First-principles data

In the lab, the interface of AlN with ZnO shows a valence band offset of 0.4 eV (in size, film, ZnO grown by plasma-enhanced MBE, XPS) and a conduction band offset of 3.29 eV (in size, XPS).
Q: What does r²SCAN+rVV10 with HSE06 band edges give for a hexagonal AlN(0001)B/hexagonal ZnO(0001)A stack, coincidence cell 3?
A: The valence offset (film less substrate) is -0.696 eV and the conduction offset (film less substrate) is 2.43 eV.

Task: estimate the r²SCAN+rVV10 with HSE06 band edges result for a trigonal ZrSe2(0001)/rhombohedral InF3(0001) stack.
Answer: valence offset (film less substrate) 5.06 eV and conduction offset (film less substrate) -0.534 eV

Q: What does r²SCAN+rVV10 with HSE06 band edges give for a cubic YNiBi(110)/cubic La2Hf2O7(110) stack?
A: The valence offset (film less substrate) is 4.71 eV and the conduction offset (film less substrate) is -0.979 eV.

Q: What does r²SCAN+rVV10 with HSE06 band edges give for a cubic Cu3TaS4(100)/defect chalcopyrite ZnAl2Se4(001) stack?
A: The valence offset (film less substrate) is -0.57 eV and the conduction offset (film less substrate) is -0.96 eV.

Task: estimate the r²SCAN+rVV10 with HSE06 band edges result for an orthorhombic Ta3N5(001)/rhombohedral InSe(0001) stack.
Answer: valence offset (film less substrate) 0.663 eV and conduction offset (film less substrate) 1.77 eV

Q: What does r²SCAN+rVV10 with HSE06 band edges give for an orthorhombic Y3GaO6(110)/antiperovskite Sr3BiN(110) stack?
A: The valence offset (film less substrate) is -4.86 eV and the conduction offset (film less substrate) is -0.147 eV.

Task: estimate the r²SCAN+rVV10 with HSE06 band edges result for a tetragonal AcOCl(001)/tetragonal CdZnTe2(001) [zincblende (100)] stack.
Answer: valence offset (film less substrate) -2.86 eV and conduction offset (film less substrate) 1.30 eV

Q: What does r²SCAN+rVV10 with HSE06 band edges give for a trigonal BaMg2Bi2(0001)/rhombohedral MoS2(0001) stack?
A: The valence offset (film less substrate) is 1.61 eV and the conduction offset (film less substrate) is 0.766 eV.

Task: estimate the r²SCAN+rVV10 with HSE06 band edges result for an orthorhombic Y3TaO7(110)/hexagonal ZnS(10-10) [4H polytype] stack.
Answer: valence offset (film less substrate) -1.40 eV and conduction offset (film less substrate) 0.224 eV

Task: estimate the r²SCAN+rVV10 with dielectric-dependent hybrid r²SCAN band edges result for a tetragonal Ga2AsP(100) [zincblende (110)]/cubic SiGe(110) stack (remark: not checked against measurements).
Answer: valence offset (film less substrate) -0.53 eV and conduction offset (film less substrate) 0.30 eV

Task: estimate the r²SCAN+rVV10 with HSE06 band edges result for a NaCl-type LiH(100)/cubic Ge(111) stack, coincidence cell 3.
Answer: valence offset (film less substrate) -1.71 eV and conduction offset (film less substrate) 1.59 eV

Task: estimate the r²SCAN+rVV10 with HSE06 band edges result for a tetragonal CdSnAs2(110)/tetragonal InGaAs2(100) [zincblende (110)] stack.
Answer: valence offset (film less substrate) -0.00281 eV and conduction offset (film less substrate) -0.371 eV

Task: estimate the r²SCAN+rVV10 with HSE06 band edges result for a cubic RbHgF3(100)/orthorhombic SrZnO2(101) stack.
Answer: valence offset (film less substrate) -1.05 eV and conduction offset (film less substrate) -2.68 eV

Task: estimate the r²SCAN+rVV10 with HSE06 band edges result for Fm-3m Cs2GeF6(111) on F-43m SiC(111)B.
Answer: valence offset (film less substrate) -6.84 eV and conduction offset (film less substrate) -0.271 eV

Task: estimate the r²SCAN+rVV10 with HSE06 band edges result for a cubic BP(110)/cubic Y2O3(110) stack.
Answer: valence offset (film less substrate) 2.81 eV and conduction offset (film less substrate) -0.92 eV

Task: estimate the r²SCAN+rVV10 with HSE06 band edges result for 4H SiC(10-10) on R-3 CaSnF6(01-12).
Answer: valence offset (film less substrate) 5.17 eV and conduction offset (film less substrate) 0.346 eV